Formula & Symmetry & Case & Theory & Remark & E$_{vac}$ − E$_{CBM}$ [eV] \\
\hline
pyrochlore Y$_{2}$Mn$_{2}$O$_{7}$ & - & (211)-oriented surface, terminated by a half layer of YMn over 2 O, from the bulk band edges & r2SCAN+U & - & 4.54 \\
CuSnIrS4 & Imma & (100) surface, ending in Sn over S, from the bulk band edges & r2SCAN meta-GGA & - & 3.77 \\
La$_{3}$Bi$_{5}$O$_{12}$ & I$\bar{4}$3m & (211)-oriented surface, terminated by 2 La over Bi$_{2}$O$_{4}$, from the bulk band edges & HSE06 hybrid DFT & - & 1.97 \\
ordered In$_{0.4}$Ga$_{0.6}$P$_{0.8}$As$_{0.2}$ & Cm & (010)-oriented surface, t$_{film}$ = 8.0 Å & DFT-LDA & - & 4.25 \\
Tl$_{4}$Ta$_{2}$S$_{11}$ & P$\bar{1}$ & (001)-oriented surface, terminated by S over Tl, from the bulk band edges & HSE06 hybrid DFT & - & 3.25 \\
AgZnF$_{3}$ & Pm$\bar{3}$m & (210)-oriented surface, terminated by ZnF$_{2}$ over AgF, from the bulk band edges & r2SCAN meta-GGA & - & 4.83 \\
CuPbF$_{6}$ & R$\bar{3}$ & (11$\bar{2}$0)-oriented surface, t$_{film}$ = 10.8 Å & GGA-PBEsol & - & 8.07 \\
ordered In$_{0.25}$Al$_{0.75}$P & P$\bar{4}$3m & (110)-oriented surface, terminated by P over 2 Al, from the bulk band edges & r2SCAN meta-GGA & - & 3.84 \\
Ba$_{3}$TaAs$_{3}$O & Pnma & (010)-oriented surface, terminated by Ba over As, from the bulk band edges & HSE06 hybrid DFT & - & 1.85 \\
ScBN$_{2}$ & C2/m & (001)-oriented surface, t$_{film}$ = 9.8 Å & r2SCAN meta-GGA & - & 4.62 \\
PbSnTe$_{2}$ & Amm2 & two-dimensional crystal, 1L & DFT-LDA & doubtful & 3.45 \\
CaSi2B2O8 & P-1 & (001) surface, ending in O over O and O, from the bulk band edges & HSE06 hybrid DFT & - & 0.59 \\